Computed values

TaPd$_8$ (space group #139) by DFT-r2SCAN → E_above_hull 0.0 meV atom⁻¹, cohesive energy 4.86 eV per atom, DOS(E$_F$) 0.62 per eV per atom, unrenormalized Sommerfeld coefficient γ$_0$ 13.23 mJ/(mol K²), ρ$_{calc}$ 12.67 g/cc, DFT+SOC formation energy -0.327 eV per atom
MnFe$_7$ (space group #229) by DFT-r2SCAN → E_above_hull 64 meV atom⁻¹, cohesive energy 4.42 eV per atom, DOS(E$_F$) 0.59 per eV per atom, unrenormalized Sommerfeld coefficient γ$_0$ 11.20 mJ/(mol K²), ρ$_{calc}$ 7.64 g/cc
Ta$_4$MoC$_4$ (space group #87) by r2SCAN, quasi-harmonic to first order, at constant pressure, with the electrons' part, if any → r2SCAN-calculated heat capacity Cp at 300 K 170.1 J/(mol K)
VWMo2 (space group P4/mmm) by DFT-r2SCAN → E_above_hull 9 meV atom⁻¹, cohesive energy 6.08 eV per atom, DOS(E$_F$) 0.45 per eV per atom, unrenormalized Sommerfeld coefficient γ$_0$ 4.24 mJ/(mol K²), ρ$_{calc}$ 11.76 g/cc, DFT+SOC formation energy -0.096 eV per atom
amorphous Zr58Ta30Si12 oxide by r2SCAN+rVV10 (remark: a learned potential made the glass) → vibrational entropy at 300 K 2.21 k_B per atom, zero-point energy (ZPE) 73.8 meV atom⁻¹
VPt$_5$ (space group #65) by PBEsol+DMFT → Sommerfeld constant 28.050 mJ/(mol K²)
La$_4$CBi$_2$ (space group #139) by r2SCAN+rVV10 → E_above_hull 36 meV atom⁻¹, cohesive energy 5.07 eV per atom, DOS(E$_F$) 0.78 per eV per atom, unrenormalized Sommerfeld coefficient γ$_0$ 12.81 mJ/(mol K²), ρ$_{calc}$ 7.41 g/cc, DFT+SOC formation energy -0.805 eV per atom
Au$_3$Sn$_3$Sb (space group #11) by DFT-r2SCAN → E_above_hull 100 meV atom⁻¹, cohesive energy 3.25 eV per atom, DOS(E$_F$) 0.37 per eV per atom, unrenormalized Sommerfeld coefficient γ$_0$ 6.16 mJ/(mol K²), ρ$_{calc}$ 10 g/cc, DFT+SOC formation energy -0.029 eV per atom
CaLaNi8C2 (space group P6/mmm) by DFT-r2SCAN → E_above_hull 14 meV atom⁻¹, cohesive energy 5.07 eV per atom, DOS(E$_F$) 0.65 per eV per atom, unrenormalized Sommerfeld coefficient γ$_0$ 18.4 mJ/(mol K²), ρ$_{calc}$ 7.58 g/cc
W$_2$RuPt (space group #123) by PBEsol+DMFT → Sommerfeld constant 5.444 mJ/(mol K²)
Sr$_4$Mn$_3$Ge$_3$O$_{15}$ (space group #176) by DFT-r2SCAN → E_above_hull 0.0 meV atom⁻¹, cohesive energy 5.31 eV per atom, DOS(E$_F$) 0.16 per eV per atom, unrenormalized Sommerfeld coefficient γ$_0$ 9.2 mJ/(mol K²), ρ$_{calc}$ 4.84 g/cc
V2Se3 (space group P21/m), (010) surface, 6.5 Å film by PBEsol+DMFT → Sommerfeld constant 17.580 mJ/(mol K²)
ZnGa$_3$ON$_3$ (space group #1) by DFT-r2SCAN → E_above_hull 82 meV atom⁻¹, cohesive energy 4.22 eV per atom, DOS(E$_F$) 0.005 per eV per atom, unrenormalized Sommerfeld coefficient γ$_0$ 0.096 mJ/(mol K²), ρ$_{calc}$ 5.95 g/cc
Ti$_5$NbPd$_4$ (space group #123) by DFT-r2SCAN → E_above_hull 56 meV atom⁻¹, cohesive energy 5.04 eV per atom, DOS(E$_F$) 0.92 per eV per atom, unrenormalized Sommerfeld coefficient γ$_0$ 21.8 mJ/(mol K²), ρ$_{calc}$ 7.84 g/cc
TaAs$_2$ (space group #12) by DFT-r2SCAN → entropy of lattice vibrations at 50 K 5.7 J/(mol K), entropy of lattice vibrations at 100 K 26.1 J/(mol K), entropy of lattice vibrations at 200 K 64.5 J/(mol K), entropy of lattice vibrations at 298 K 91.5 J/(mol K), entropy of lattice vibrations at 600 K 141.9 J/(mol K), entropy of lattice vibrations at 1000 K 179.7 J/(mol K)
SiC$_3$ (space group #157) by PET-OMAD-S (machine-learned potential) → average linear thermal expansion coefficient at 300 K 1.921 ppm/°C, average Grüneisen parameter at 300 K 0.709, C$_P$(T = 300 K) 44.56 J/(mol K), entropy at 298.15 K 24.532 J/(mol K)
amorphous Al55Si26B19 oxide by r2SCAN+rVV10 (remark: a learned potential made the glass) → vibrational entropy at 300 K 1.60 k_B per atom, zero-point energy (ZPE) 102 meV atom⁻¹
Mg$_4$Ni$_3$Sn$_8$ (space group #115) by DFT-r2SCAN → E_above_hull 103 meV atom⁻¹, cohesive energy 3.21 eV per atom, DOS(E$_F$) 0.48 per eV per atom, unrenormalized Sommerfeld coefficient γ$_0$ 16.9 mJ/(mol K²), ρ$_{calc}$ 6.29 g/cc, DFT+SOC formation energy -0.086 eV per atom
La5Ni2In4 (space group Pbam) by DFT-r2SCAN → E_above_hull 2 meV atom⁻¹, cohesive energy 4.08 eV per atom, DOS(E$_F$) 0.70 per eV per atom, unrenormalized Sommerfeld coefficient γ$_0$ 18.1 mJ/(mol K²), ρ$_{calc}$ 7.17 g/cc
Ta3MoN2 (space group P3m1) by PBEsol+DMFT → Sommerfeld constant 7.902 mJ/(mol K²)
Ta$_2$Co$_3$Au$_2$ (space group #166) by DFT-r2SCAN → E_above_hull 63 meV atom⁻¹, cohesive energy 5.33 eV per atom, DOS(E$_F$) 0.47 per eV per atom, unrenormalized Sommerfeld coefficient γ$_0$ 7.84 mJ/(mol K²), ρ$_{calc}$ 14.71 g/cc, DFT+SOC formation energy -0.074 eV per atom
TaMoO$_5$ (space group #129) by PBEsol+DMFT → Sommerfeld constant 14.210 mJ/(mol K²)
Y$_3$Pt$_4$Si$_4$ (space group #71) by DFT-r2SCAN → E_above_hull 66 meV atom⁻¹, cohesive energy 6.06 eV per atom, DOS(E$_F$) 0.31 per eV per atom, unrenormalized Sommerfeld coefficient γ$_0$ 8.1 mJ/(mol K²), ρ$_{calc}$ 9.91 g/cc, DFT+SOC formation energy -1.156 eV per atom
Zr$_4$AuZn$_5$ (space group #12) by DFT-r2SCAN → E_above_hull 76 meV atom⁻¹, cohesive energy 3.69 eV per atom, DOS(E$_F$) 0.56 per eV per atom, unrenormalized Sommerfeld coefficient γ$_0$ 13.1 mJ/(mol K²), ρ$_{calc}$ 8.25 g/cc, DFT+SOC formation energy -0.340 eV per atom
TaCoNi (space group I4mm) by PBEsol+DMFT → Sommerfeld constant 8.571 mJ/(mol K²)
PtCoNi$_4$ (space group #47) by PBEsol+DMFT → Sommerfeld constant 119.82 mJ/(mol K²)
BiScO3 (space group R3c) by DFT-r2SCAN → entropy of lattice vibrations at 50 K 12.0 J/(mol K), entropy of lattice vibrations at 100 K 34.0 J/(mol K), entropy of lattice vibrations at 200 K 79.0 J/(mol K), entropy of lattice vibrations at 298 K 116.5 J/(mol K), entropy of lattice vibrations at 600 K 194.5 J/(mol K), entropy of lattice vibrations at 1000 K 256.0 J/(mol K)
VSSe (space group #8) by PBEsol+DMFT → Sommerfeld constant 11.967 mJ/(mol K²)
SrMgAu (space group #189) by DFT-r2SCAN → E_above_hull 17 meV atom⁻¹, cohesive energy 2.92 eV per atom, DOS(E$_F$) 0.62 per eV per atom, unrenormalized Sommerfeld coefficient γ$_0$ 4.38 mJ/(mol K²), ρ$_{calc}$ 6.46 g/cc, DFT+SOC formation energy -0.625 eV per atom
Hf$_3$Ti$_2$Sb$_3$ (space group #193) by DFT-r2SCAN → E_above_hull 29 meV atom⁻¹, cohesive energy 5.08 eV per atom, DOS(E$_F$) 0.80 per eV per atom, unrenormalized Sommerfeld coefficient γ$_0$ 15.12 mJ/(mol K²), ρ$_{calc}$ 10.25 g/cc, DFT+SOC formation energy -0.572 eV per atom
Ta6MoIr (space group I4/mmm) by DFT-r2SCAN → E_above_hull 17 meV atom⁻¹, cohesive energy 7.88 eV per atom, DOS(E$_F$) 0.48 per eV per atom, unrenormalized Sommerfeld coefficient γ$_0$ 9.04 mJ/(mol K²), ρ$_{calc}$ 16.69 g/cc, DFT+SOC formation energy -0.330 eV per atom
Ti$_3$NiIr$_2$Zn$_2$Al (space group #38) by DFT-r2SCAN → E_above_hull 30 meV atom⁻¹, cohesive energy 5.06 eV per atom, DOS(E$_F$) 0.65 per eV per atom, unrenormalized Sommerfeld coefficient γ$_0$ 13.86 mJ/(mol K²), ρ$_{calc}$ 9.50 g/cc, DFT+SOC formation energy -0.671 eV per atom